Calculated properties

Formula	Symmetry	Case	Functional	Result
KFr2I3	P-3m1, #164	P3m1 ordering, 17% unlike pairs	PET-MAD-S 1.6+D3(BJ) (machine-learned potential)	E − E(P-3m1 order, 33% unlike pairs) -1.040 meV atom⁻¹
ScAgTe2	P2/m, #10	-	r2SCAN+rVV10	Te 5p orbital occupancy per atom 4.7; mean energy of the filled tellurium 5p states measured from the valence band edge -2.80 eV